Simulation summary

VSCl in C2/m by HSE06+D3 -> conventional cell volume 229.7 Å³, number of formula units Z 4
Ge3TeSe2 in P3m1 by r²SCAN+rVV10 -> conventional cell volume 145.4 Å³, number of formula units Z 1, volume per atom 24.24 Å³
cubic BaTiO3 by PET-MAD-S 1.6 (machine-learned potential) -> conventional cell volume (5 atoms) 63.71 Å³, volume per atom 12.74 Å³
Hf4Ta4MnRu7 in P-43m by PBEsol -> conventional cell volume (Z = 1) 252.1 Å³
CdAu5Zn2 in I4/mmm by r2SCAN -> conventional cell volume (16 atoms) 273.7 Å³
MnCu in P4/mmm by PBEsol (remark: doubtful: it relaxed to a cell whose proportions differ from the given one's by over 8%) -> conventional cell volume 23.48 Å³, number of atoms in the cell 2
NiHgC6N6 in Fm-3m by r2SCAN -> conventional cell volume 1260 Å³, number of formula units Z 4
K4InI4Br in Cm by PBEsol -> conventional cell volume 817.0 Å³, number of atoms in the cell 20, volume per atom 40.85 Å³
FeMoGe2 in P21 by PBE -> conventional cell volume (8 atoms) 116.3 Å³
Sr4MgZn3 in I4/mmm by MACE-MPA-0 (machine-learned potential) -> conventional cell volume (32 atoms) 1017 Å³
ZrTa2C3 in P-3m1 by MACE-MPA-0 (machine-learned potential) -> conventional cell volume 70.28 Å³, number of atoms in the cell 6
C7Si5 in P3m1 by PBE -> conventional cell volume (Z = 1) 121.6 Å³